DFT results

[PBE] Li3In in R-3m, No. 166: unit cell volume (hexagonal axes) = 441.6 Å³, number of atoms in the cell = 24, volume per atom = 18.40 Å³